Calculated properties

Crystal & Symmetry & Case & Method & Remark & Result & measured \\
\hline
Na3Mn2USe6 & C2/m & - & r2SCAN & - & net magnetic moment 0.92 μB/atom & - \\
FeNi$_{11}$Ga$_2$Al$_2$ & P4/mmm & - & r2SCAN & - & formation energy -0.34 eV/atom & - \\
AuTiS$_2$ & P6$_3$/mmc & - & r2SCAN & - & electron mass (in the ab plane) 1.3 m_e; electron mass (along c) 2.8 m_e & - \\
CrZrTaO$_6$ & P4$_2$nm & absolute temperature 300 K & r2SCAN+U & - & frequency below which heat is carried (50%) 76 cm-1; frequency below which heat is carried (90%) 203 cm-1 & - \\
Na$_2$Cu$_3$O$_4$ & C2/m & - & r2SCAN & - & net magnetic moment 0.00 μB/atom & - \\
HfRh4Zn2Sn & P4/mmm & - & r2SCAN & - & nearest neighbours (Rh–Sn) 2.68 Å; nearest neighbours (Rh–Zn) 2.68 Å; nearest neighbours (Hf–Rh) 2.71 Å & - \\
CaWS$_4$ & I4$_1$/a & - & r2SCAN & - & calculated band gap 1.16 eV & - \\
Ge$_{0.07}$Sb$_{0.1}$Se$_{0.83}$ glass & - & - & r2SCAN+rVV10 & a learned potential made the glass & density 4.478 g/cm³; Young's modulus 13.931 GPa; mean coordination 2.253; mean bond length 2.444 Å; formation energy -0.027 eV/atom & - \\
ZnHg$_5$S$_2$Te$_4$ & P3m1 & - & PBEsol & without LO-TO splitting & highest zone-center phonon frequency 261 cm-1 & - \\
C$_{26}$H$_{28}$Cl$_2$CuN$_4$O$_8$ & P$\bar{1}$ & - & r2SCAN+rVV10 & - & magnetisation 0.018 T & - \\
Ba$_2$Ca$_8$Mg & P4/mmm & - & r2SCAN & - & net magnetic moment 0.00 μB/atom & - \\
HgCd4SeTe4 & R3m & +1.5% biaxial strain in the (0001) plane & LDA & - & volume 32.9 Å³/atom & - \\
sodium tetracyanoborate & Fd$\bar{3}$m & - & r2SCAN & - & energy above hull 437 meV/atom; cohesive energy 5.68 eV/atom; density 1.12 g/cm³ & density = 1.15 g/cm³ (cubic, single crystal, calculated from X-ray cell) \\
Sn(100) bonded to Nb$_2$O$_5$(111) & - & - & r2SCAN+rVV10 & this method failed a lab check: a work of adhesion's change between two substrates & work of separation 0.510 J/m²; work of adhesion (at most twice the metal's surface energy) 0.508 J/m²; contact angle 98.3 degrees & - \\
NaYP2S6 & P-1 & - & r2SCAN & - & field gradient Vzz (Na) 0.71 ×10²¹ V/m²; field gradient's asymmetry (Na) 0.79; quadrupole coupling size (Na) 1.78 MHz; highest NQR line (Na) 0.979 MHz; field gradient Vzz (Y) -4.13 ×10²¹ V/m²; field gradient's asymmetry (Y) 0.85 & - \\
P-4m2 InGaP2(001) [zincblende (100)] on F-43m AlAs(100), fit 2 & - & - & r2SCAN+rVV10 with HSE06 band edges & not checked against measurements & valence offset (film less substrate) 0.20 eV; conduction offset (film less substrate) 0.00 eV & - \\
CsCa(N3)3·H2O & P-1 & N vacancy, site 2i at 0.04 0.82 0.45 & r2SCAN with HSE06 band edges & - & zero phonon line (hole capture at charge 0) 3.49 eV; relaxation energy (hole capture at charge 0) 1.48 eV; mean phonon energy (hole capture at charge 0) 131 meV; classical barrier to nonradiative capture (hole capture at charge 0) 0.68 eV; emission peak if radiative (hole capture at charge 0) 2.01 eV; emission width at 300 K (hole capture at charge 0) 1.04 eV & - \\
Zr$_2$PtSi$_2$ & P4/mbm & - & PBEsol & - & lowest optical phonon at the zone centre (negative if imaginary) 83.48 cm⁻¹; resistivity from phonons at 300 K (in the basal plane) 90.82 μΩ cm; resistivity from phonons at 300 K (along c) 89.97 μΩ cm; electron-phonon coupling constant λ 0.623; electrons' mean free path at 300 K 3.672 nm & - \\
BeB$_2$C$_2$ & Pmc2$_1$ & - & r2SCAN & - & formation energy -0.14 eV/atom & - \\
La$_2$PtZn$_4$Ga$_3$ & P$\bar{4}$m2 & - & r2SCAN & - & mean Bader charge (La) 1.53 e; mean Bader charge (Pt) -1.20 e; mean Bader charge (Zn) -0.14 e; mean Bader charge (Ga) -0.43 e & - \\
RuBi$_4$I$_2$ & I4/m & - & r2SCAN+rVV10 & - & bulk modulus 18 GPa & - \\
Co$_2$F$_5$ & Cc & - & r2SCAN+U & - & largest spin moment within a sphere 3.06 μB; mean spin splitting in the top 1 eV of filled states 0.018 eV; mean spin splitting in the bottom 1 eV of empty states 0.018 eV & - \\
Sr2CuFeO3S & P4/nmm & Cu and Fe on each other's sites, charge: 0 & r2SCAN & - & energy to exchange two nearby atoms 2.22 eV & - \\
ordered PtSe$_{0.5}$S$_{0.5}$ & Fmmm & - & PET-MAD-S 1.6 (machine-learned potential) & - & highest zone-centre vibration of the computed cell 407.1 cm⁻¹; energy of mixing from PtS and PtSe in the P42/mmc structure 26.17 meV/atom & - \\